First-principles data

orthorhombic intermetallic Pd6Cu5Ag (Cmmm) was studied in r2SCAN, where its unit cell volume equals 330.0 Å³ and its number of formula units Z equals 2.
FrYO2 (P63/mmc) was studied in LDA, where its unit cell volume equals 145.0 Å³ and its number of atoms in the cell equals 8.
CsRb2AuF4 (Imm2) was studied in r2SCAN, where its unit cell volume equals 351.8 Å³ and its number of atoms in the cell equals 16.
monoclinic magnesium cadmium nickel oxide Mg4CdNiO6 (P2/m) was studied in PET-OMat-S (machine-learned potential), where its unit cell volume equals 123.5 Å³ and its number of formula units Z equals 1.
hexagonal strontium cobalt gold phosphide Sr2CoAuP2 (P-6m2) was studied in r2SCAN, where its unit cell volume (6 atoms) equals 131.1 Å³ and its volume per atom equals 21.85 Å³.
Within PET-OMat-S (machine-learned potential), hexagonal magnesium gallium carbide MgGa2C2 (P-6m2) is found to have a unit cell volume (5 atoms) of 69.36 Å³.
Within r2SCAN+D4, orthorhombic bismuth antimonide BiSb (Cmc21) is found to have a unit cell volume of 807.1 Å³, a number of atoms in the cell of 24 and a volume per atom of 33.63 Å³.
Within PBE, cubic intermetallic Cu3In (Pm-3m) is found to have a unit cell volume of 57.59 Å³ and a number of atoms in the cell of 4.
Cs2AgBiCl6 double perovskite was studied in r2SCAN, where its unit cell volume (40 atoms) equals 1266 Å³.
WMoS3Se (P3m1) was studied in GFN1-xTB (tight binding) (remark: doubtful: it relaxed to a cell whose proportions differ from the given one's by over 8%), where its unit cell volume (6 atoms) equals 106.3 Å³.
cubic platinum gallium germanide Pt3Ga3Ge4 (Im-3m) was studied in r2SCAN, where its unit cell volume equals 685.2 Å³ and its number of atoms in the cell equals 40.
hexagonal Cs3AgZnGaSb3 (P-6) was studied in HSE06+D3, where its unit cell volume equals 314.9 Å³, its number of atoms in the cell equals 9 and its volume per atom equals 34.99 Å³.
InAs3O9 (R-3m) was studied in r2SCAN+rVV10, where its unit cell volume (hexagonal axes, 78 atoms) equals 844.7 Å³.
HfSnSSe3 (Cm) was studied in rev-vdW-DF2, where its unit cell volume (Z = 2) equals 302.1 Å³.
Within r2SCAN, hexagonal K3Sb is found to have a unit cell volume (Z = 2) of 344.4 Å³.
Within r2SCAN, monoclinic magnesium manganese nitride MgMn2N2 (C2/m) is found to have a unit cell volume (10 atoms) of 104.9 Å³.
FeB-type LaSi was studied in PBE+D3, where its unit cell volume (Z = 4) equals 202.0 Å³ and its volume per atom equals 25.26 Å³.
Within r2SCAN, tetragonal intermetallic Sc3NbCo4 (I4/mmm) is found to have a unit cell volume (16 atoms) of 244.0 Å³.
Within r2SCAN, monoclinic magnesium iron fluoride MgFeF4 (C2/c) is found to have a unit cell volume (24 atoms) of 267.4 Å³.
Within r2SCAN, orthorhombic yttrium gallium silicide Y3GaSi3 (Cmcm) is found to have a unit cell volume (Z = 4) of 582.7 Å³.
Within PBEsol, triclinic ZnHgGe2P3As (P1) is found to have a unit cell volume of 172.4 Å³, a number of atoms in the cell of 8 and a volume per atom of 21.56 Å³.
Within rSCAN, trigonal hafnium aluminum silicide HfAlSi (P3212) is found to have a unit cell volume of 154.8 Å³ and a number of atoms in the cell of 9.
Within r2SCAN, wurtzite InSb is found to have a unit cell volume (Z = 2) of 141.1 Å³ and a volume per atom of 35.26 Å³.
Within PBEsol, wolframite-type ScTaO4 is found to have a unit cell volume (12 atoms) of 139.2 Å³.
Within r2SCAN+U, rhombohedral cerium uranium oxide CeUO4 (R-3m) is found to have a unit cell volume (hexagonal axes, Z = 3) of 247.3 Å³.
tetragonal lead zirconium titanium oxide Pb2ZrTiO6 (I4mm) was studied in r2SCAN, where its unit cell volume equals 271.8 Å³ and its number of atoms in the cell equals 20.
monoclinic Be6As3P (C2) was studied in r2SCAN, where its unit cell volume equals 286.8 Å³, its number of formula units Z equals 2 and its volume per atom equals 14.34 Å³.
orthorhombic intermetallic Pd2CuAl (Cmmm) was studied in PBEsol, where its unit cell volume equals 107.6 Å³, its number of formula units Z equals 2 and its volume per atom equals 13.44 Å³.
orthorhombic intermetallic MnFe3PdPt5 (Pmm2) was studied in MACE-MPA-0 (machine-learned potential) (remark: not the ground state), where its unit cell volume equals 145.6 Å³ and its number of formula units Z equals 1.
hexagonal barium palladium arsenide BaPdAs (P63/mmc) was studied in r2SCAN, where its unit cell volume (6 atoms) equals 157.2 Å³.
Within HSE03, orthorhombic intermetallic TiMo5 (Cmmm) is found to have a unit cell volume (12 atoms) of 184.8 Å³.
Within PBEsol, monoclinic indium gallium aluminum nitride In2Ga3AlN6 (Cm) is found to have a unit cell volume (Z = 2) of 300.9 Å³.